- tetragonal LaBi2O4I in P4/mmm, temperature: 300: Boltzmann equation in the hybrid HSE06 average lattice thermal conductivity at room temperature from the Boltzmann transport equation (HSE06) 4.14 W/m·K, min. principal κL (300 K, BTE, HSE06) 1.04 W/m·K, highest-to-lowest directional ratio of lattice thermal conductivity κl at room temperature obtained by solving the BTE with HSE06 5.46, average fractional linewidth Γ/ω at room temperature from the HSE06 phonon BTE 3.90 %, coherence (tunnelling) conductivity normalised to total κL at room temperature (HSE06 + BTE) 5.36 %